First-principles data

compound & symmetry & method & mean atomic volume [A^3/atom] \\
\hline
MgSeS & #8 & HSE03 & 23 \\